First-principles data

| Crystal | Space group | System | Theory | Remark | Result |
|---|---|---|---|---|---|
| trigonal Se(10$\bar{1}$0) covered by orthorhombic Sr$_{2}$Ta$_{2}$O$_{7}$(010) | - | - | r2SCAN+rVV10 with HSE06 band edges | - | barrier height for holes going from Sr$_{2}$Ta$_{2}$O$_{7}$ to Se -1.31 eV; barrier height for electrons going from Se to Sr$_{2}$Ta$_{2}$O$_{7}$ 1.47 eV |
| La$_{3}$Sb$_{2}$Sc | Immm, orthorhombic | - | r2SCAN+rVV10 | - | ε$_{2}$ at 0.5 eV excluding the intraband (Drude) term 45; ε$_{2}$ at 0.75 eV excluding the intraband (Drude) term 28; ε$_{2}$ at 1 eV excluding the intraband (Drude) term 22; ε$_{2}$ at 1.25 eV excluding the intraband (Drude) term 18; ε$_{2}$ at 1.5 eV excluding the intraband (Drude) term 14; ε$_{2}$ at 2 eV excluding the intraband (Drude) term 9.5 |
| ordered CuGaTe$_{0.5}$Se$_{1.5}$ | C2, monoclinic | - | r2SCAN with spin–orbit coupling | The undoped crystal's own electrons and holes change the coefficient by 10 μV/K or more up to 10¹⁸ per cm³ at 600 K and up to 10¹⁹ at 900 K, and the second set's often at heavier doping and lower temperature too. Those values, of which some even have their sign reversed, hang on the gap, and on giving electrons and holes the same relaxation time. r2SCAN usually makes a gap too narrow. HSE06 gives these bands a gap of 1.22 eV | undoped Seebeck coefficient at 300 K -657 uV/K; undoped Seebeck coefficient at 600 K -332 uV/K; undoped Seebeck coefficient at 900 K -217 uV/K |
| CrGaTi$_{2}$ | P4/mmm, tetragonal | - | DFT-r2SCAN | - | ε$_{2}$ at 3 eV excluding the intraband (Drude) term 24; ε$_{2}$ at 5 eV excluding the intraband (Drude) term 9.3 |
| Li$_{4}$(C$_{6}$H$_{4}$BO$_{3}$)(C$_{6}$H$_{4}$O$_{3}$N)$_{3}$·4H$_{2}$O | P1, triclinic | - | r2SCAN+D4 | - | D$_{calc}$ 1.61 g/cm³ |
| Br$_{4}$InNa$_{3}$ | P2/c, monoclinic | - | r2SCAN+rVV10 | - | electric field gradient (EFG) V$_{zz}$ at indium nuclei 1.03 ×10²¹ V/m²; In-site field-gradient asymmetry parameter 0.23; modulus of the indium nuclear quadrupole coupling e²Qq/h 19.2 MHz; highest In NQR frequency 3.19 MHz |
| Ag$_{2}$Sn$_{2}$Sr | I4/mmm, tetragonal | - | DFT-r2SCAN | - | N_4d(E$_{F}$) of Sr in states/(eV·Sr atom) 0.28; N_4d(E$_{F}$) of Ag in states/(eV·Ag atom) 0.066; N_5s(E$_{F}$) of Sn in states/(eV·Sn atom) 0.043; N_5p(E$_{F}$) of Sn in states/(eV·Sn atom) 0.46 |
| Sc5O5N | C2/m | - | DFT-r2SCAN | - | room-temperature resistivity 19.3 μΩ-cm |
| a-SiO$_{2}$/mostly crystalline HfO$_{2}$ interface with a 75/25 Ca/Ti mixed-oxide layer | - | - | DFT-r2SCAN | a learned potential made the glass | ΔV$_{th}$ -0.563 V; change in thickness on adding the layer 2.124 Å; formation energy per cation from the crystalline oxide -0.543 eV |
| Ba$_{3}$CoO$_{9}$Ru$_{2}$ | Cmcm, orthorhombic | - | r2SCAN+U | - | bulk modulus B 119 GPa |
| As$_{2}$BaSn | I4/mcm, tetragonal | - | r2SCAN+rVV10 | - | E$_{form}$ -0.80 eV/atom |
| RuTe$_{2}$Th$_{3}$ | Cmcm, orthorhombic | (1 1 1)-oriented surface | r2SCAN+rVV10 | - | γ$_{surf}$ 1.12 J m⁻² |
| AsBiTl$_{2}$ | I$\bar{4}$2d, tetragonal | - | PET-OMAD-S (machine-learned potential) | - | modulus of rigidity (Hill average) 12.19 GPa; E$_{VRH}$ 32.99 GPa; C11 47.02 GPa; C12 34.50 GPa; C13 32.10 GPa; C33 46.48 GPa |
| Ag$_{4}$Zn | I4/mmm, tetragonal | - | DFT-r2SCAN | - | N_4d(E$_{F}$) of Ag in states/(eV·Ag atom) 0.039; N_3d(E$_{F}$) of Zn in states/(eV·Zn atom) 0.005 |
| Zn3Ga2Se6 | R3 | at 600 K | DFT-r2SCAN | - | cutoff frequency for 50% of the phonon heat transport in 100 nm grains 40 cm^-1; cutoff frequency for 90% of the phonon heat transport in 100 nm grains 75 cm^-1 |
| Ag$_{2}$GeHgS$_{4}$ | Pc, monoclinic | H$_\text{i}$, at the chemical potential limit most favorable to the defect | r2SCAN with HSE06 band edges | - | formation energy with the Fermi level at midgap 0.79 eV |
| In$_{2}$PmTbTe$_{4}$ | P2/m, monoclinic | - | r2SCAN+rVV10 | - | ω$_{p}$ 0.42 eV; root mean square (RMS) electron velocity on the Fermi surface 3.01 ×10⁵ m/s; lowest Drude plasma frequency 0.42 eV; Drude plasma energy (maximum over directions) 0.43 eV; resistivity × MFP along the best axis 876 ×10⁻¹⁶ Ω m² |
| a-Al$_{0.25}$Si$_{0.125}$O$_{0.625}$ | - | holes trapped by the film itself | DFT-HSE06 | this method missed its lab check; a learned potential made the glass; HSE06 spreads holes too much in silica; only 3 of 6 sites gave a value | SD of vertical charge transition level from E$_{VBM}$ across defect sites (q: +2 → +1) 0.47 eV |
| Ge$_{2}$P$_{2}$S$_{6}$ | Pc, monoclinic | V$_\text{P}$, Wyckoff position 2a (0.83, 0.14, 0.23) | r2SCAN+rVV10 with HSE06 band edges | further charges may be stable | zero-phonon line (ZPL) for electron capture at q = +1 1.50 eV; classical ΔE$_{b}$ for nonradiative electron capture at charge +1 0.01 eV |
| In$_{2}$NTi$_{2}$ | R$\bar{3}$m, rhombohedral | - | MACE-MPA-0 (machine-learned potential) | - | bulk modulus B 121 GPa |
| BaO$_{6}$SnTe | P$\bar{6}$c2, hexagonal | - | DFT-PBEsol | - | C13 47.84 GPa; C33 102.9 GPa; C44 28.29 GPa; isotropic Poisson ratio (VRH) 0.319; v$_{L}$ (polycrystal) 4.990 km/s; S-wave velocity of the polycrystalline material 2.572 km/s |
| La$_{7}$Ni$_{2}$Te$_{2}$ | Imm2, orthorhombic | - | DFT-r2SCAN | - | net spin moment μ$_{S}$ from a spin-orbit calculation 0.08 μB per formula unit |
| amorphous Hf54Bi28Si18 oxide | - | - | r2SCAN+rVV10 | a learned potential made the glass; this method failed its lab check; its conductivities tend to be low | Allen-Feldman thermal conductivity at 100 K 0.329 W/(m·K); Allen-Feldman thermal conductivity at 150 K 0.446 W/(m·K); Allen-Feldman thermal conductivity at 200 K 0.534 W/(m·K); Allen-Feldman thermal conductivity at 250 K 0.598 W/(m·K); Allen-Feldman thermal conductivity at 400 K 0.701 W/(m·K); Allen-Feldman thermal conductivity at 500 K 0.733 W/(m·K) |
| Ir$_{2}$PtV | Ama2, orthorhombic | - | DFT-r2SCAN | - | optical reflectivity R at 450 nm 70 %; optical reflectivity R at 550 nm 67 %; optical reflectivity R at 633 nm 64 %; optical reflectivity R at 650 nm 64 % |